compound & space group & system & theory & remark & result \\
\hline
tetragonal Sr$_2$RhO$_4$ & I4/mmm & - & DFT (r2SCAN) & - & mean-field transition temperature T$_{MF}$ 640 K; Θ$_{CW}$ 640 K; magnon bandwidth W 709 meV \\
cubic WSTe & F$\bar{4}$3m & - & AM05 & - & atomic volume 21.8 Å³/atom \\
orthorhombic MgTa$_2$N$_4$(001) slab & Cmcm & outermost layer a half-occupied layer of MgN, subsurface N & DFT (r2SCAN) & - & position of filled surface states above the valence band edge 0.52 eV; isotropic part of the surface stress tensor (positive for tension) -1.9 N/m \\
Pnma Sr2Ge(100) on I-42d CuGaS2(103) & - & - & r2SCAN+rVV10 with HSE06 band edges & - & hole barrier from the film into the substrate 0.534 eV; electron barrier from the substrate into the film -0.866 eV \\
Ru0.5Ti0.5O2 & P42/mnm & random alloy & DFT (r2SCAN) & - & heat of mixing 34.1 meV per atom; solid-solution interaction parameter W 0.410 eV per shared site; net spin magnetic moment per atom 0.00 μB per atom; D$_{calc}$ 5.60 g/cc; excess volume relative to Vegard's law 0.7 % \\
CaTi4S8 & R-3m & - & DFT (r2SCAN) & - & EFG V$_{zz}$ (Ca) -0.05 ×10²¹ V/m²; electric field gradient asymmetry η at the calcium nucleus 0.00; magnitude of C$_Q$(Ca) 0.048 MHz; highest Ca NQR frequency 0.010 MHz \\
tetragonal MgInAlTe$_4$ & I$\bar{4}$ & Li replacing Mg (LiMg), at the chemical potential limit most favorable to the defect & r2SCAN+rVV10 with HSE06 band edges & further charges may be stable & formation energy at the VBM for charge state 0 0.88 eV; formation energy at the VBM for charge state -1 1.23 eV \\
hexagonal Sr$_3$NBi & P6$_3$/mmc & - & DFT-LDA & doubtful: it includes the strain energy of another functional's geometry & formation energy -1.04 eV/atom \\
Hf3Rh5 on GaN(000-1) & - & - & DFT (r2SCAN) & - & interfacial energy 1.92 J/m2 \\
rhombohedral ErAu$_3$Al$_7$ & R$\bar{3}$c & - & DFT (r2SCAN) & - & plasma frequency 3.54 eV; v$_F$,rms 6.93 ×10⁵ m/s; ρ$_0$ × λ 28.6 ×10⁻¹⁶ Ω m²; min. plasma freq. 2.13 eV; maximum plasma frequency 4.07 eV; figure of merit ρλ along the optimal transport axis 22.4 ×10⁻¹⁶ Ω m² \\
trigonal LiInTe$_2$ & P$\bar{3}$m1 & 6 GPa & DFT (r2SCAN) & without LO-TO splitting & highest Γ-point phonon frequency 300 cm-1 \\
monoclinic Ca$_4$LuO(BO$_3$)$_3$ & Cm & - & hybrid DFT (HSE06) & - & electronic dielectric constant 2.91; refractive index (RI) 1.71; refractive index anisotropy (Δn) 0.039; reflectivity below the band gap 0.068; electronic contribution to the polarizability 20.4 Å³ per formula unit \\
tetragonal MgHgZn$_2$Se$_4$ & I$\bar{4}$2m & - & r2SCAN+rVV10 & - & rms vibrational amplitude of selenium in the c direction at 298 K 0.109 angstrom; rms displacement of Se perpendicular to c at 298 K 0.112 angstrom \\
orthorhombic LiZr$_2$N$_3$ & Cmcm & - & DFT (r2SCAN) & - & κ$_L$ along a at 300 K (BTE, r2SCAN) 10.55 W/(m K); κ$_{lat}$,b (300 K, BTE, r2SCAN) 10.12 W/(m K); lattice thermal conductivity κ$_L$ in the c direction at 300 K from the phonon BTE with the r2SCAN functional 21.26 W/(m K); phonon MFP at 50% of cumulative κ$_L$ at 300 K from the Boltzmann transport equation with r2SCAN 77.3 nm; mean κ$_{lat}$ at 300 K with no phonon–isotope scattering (r2SCAN phonon BTE) 14.23 W/(m K); 4ph scattering rate Γ$_{4ph}$ normalised by the total rate for heat-carrying modes at 300 K (BTE with r2SCAN force constants) 8.2 % \\
cubic ZrN(100) on a bcc Ta(100) substrate & - & - & r2SCAN+rVV10 & - & interface separation energy 4.92 J/m2; closest atomic contact across the interface 2.13 angstrom; work function of the film minus that of the substrate -1.78 eV \\
monoclinic Hf$_2$ZrNiPd$_3$As$_4$ & Pm & - & DFT (r2SCAN) & - & ρλ along the worst axis 298 ×10⁻¹⁶ Ω m² \\